non-crystalline Si0.51Y0.42Sc0.07O1.13N0.42
functional: a learned potential
mass per unit volume: 3.928 g cm⁻³
total atom concentration: 76.528 atoms/nm³
average cation coordination number: 5.227

ScTi2N3 (space group Immm)
functional: DFT-r2SCAN
theoretical density: 5.05 g cm⁻³
E_hull (compound itself excluded from the hull): 18 meV per atom
cohesive energy (E_coh): 6.63 eV/atom
D(E_F): 0.34 per eV per atom

amorphous SrTiO3
functional: r²SCAN+rVV10
remark: a learned potential made the glass
mass per unit volume: 4.16 g cm⁻³

CeCuZnP2 (space group #156)
functional: DFT-r2SCAN
theoretical density: 5.82 g cm⁻³
E_hull (compound itself excluded from the hull): -11 meV per atom
cohesive energy (E_coh): 4.11 eV/atom
D(E_F): 0.11 per eV per atom